* SiBAsO6 (P212121): r2SCAN+rVV10 net moment per formula unit 0.00 μB
* Mn3Co6Ga2Sn (P-3m1): LDA (remark: another spin order may be lower) net moment per formula unit 13.14 μB